Sc2Rh5SnSi2 in P4/mbm
functional: r2SCAN meta-GGA
hull distance: 21 meV/atom
cohesive energy Ec: 5.78 eV atom⁻¹
DOS at the Fermi level: 0.40 per eV per atom
unrenormalized Sommerfeld coefficient γ0: 9.4 mJ/(mol K²)
theoretical density: 8.31 g cm⁻³
ΔHf (incl. SOC): -0.988 eV atom⁻¹

Ba3Nb16O23 in Cmmm
functional: r²SCAN, quasi-harmonic to first order, at constant pressure, with the electrons' part, if any
heat capacity at constant pressure at room temperature (r2SCAN): 865 J/(mol K)

Sr3ScV2O9 in P-3m1
functional: r²SCAN+U
hull distance: 50 meV/atom
DOS at the Fermi level: 0.17 per eV per atom
unrenormalized Sommerfeld coefficient γ0: 6.1 mJ/(mol K²)
theoretical density: 5.14 g cm⁻³

Y3Ir3Si2 in Pnma
functional: r2SCAN meta-GGA
hull distance: 0.0 meV/atom
cohesive energy Ec: 6.49 eV atom⁻¹
DOS at the Fermi level: 0.46 per eV per atom
unrenormalized Sommerfeld coefficient γ0: 8.72 mJ/(mol K²)
theoretical density: 9.71 g cm⁻³
ΔHf (incl. SOC): -1.094 eV atom⁻¹

Ca2TiPt3Ge4 in P-4m2
functional: r2SCAN meta-GGA
hull distance: 81 meV/atom
cohesive energy Ec: 4.96 eV atom⁻¹
DOS at the Fermi level: 0.41 per eV per atom
unrenormalized Sommerfeld coefficient γ0: 9.7 mJ/(mol K²)
theoretical density: 8.80 g cm⁻³
ΔHf (incl. SOC): -0.810 eV atom⁻¹

melt-quenched amorphous Ba20Ti20O60 (at.%)
functional: r²SCAN+rVV10
remark: a learned potential made the glass
S_vib at room temperature: 2.92 k_B per atom
zero-point vibrational energy: 61.2 meV/atom

MgHfTi in P4/nmm
functional: r2SCAN meta-GGA
hull distance: 55 meV/atom
cohesive energy Ec: 4.21 eV atom⁻¹
DOS at the Fermi level: 0.67 per eV per atom
unrenormalized Sommerfeld coefficient γ0: 4.71 mJ/(mol K²)
theoretical density: 6.70 g cm⁻³
ΔHf (incl. SOC): 0.044 eV atom⁻¹

Mg3PtAu2Ga3 in P-62m
functional: r2SCAN meta-GGA
hull distance: 0.0 meV/atom
cohesive energy Ec: 3.48 eV atom⁻¹
DOS at the Fermi level: 0.36 per eV per atom
unrenormalized Sommerfeld coefficient γ0: 7.74 mJ/(mol K²)
theoretical density: 9.24 g cm⁻³
ΔHf (incl. SOC): -0.581 eV atom⁻¹